First-principles data

Within a learned potential, harmonic, on a structure that the potential relaxed and DFT didn't, Tl3Ba5In2O5 in P4/mmm is found to have a lowest Γ-point optical phonon frequency from a machine-learned potential (negative if imaginary) of 24 cm⁻¹, a maximum phonon frequency at Γ from a machine-learned interatomic potential (no NAC) of 374 cm⁻¹, a phonon ω_min over cell-doubling q (ML potential, < 0 if imaginary) of -10 cm⁻¹, a most negative phonon frequency (MLIP, 0 if no imaginary modes) of -10 cm⁻¹ and a phonon ω_max (MLIP) of 414 cm⁻¹.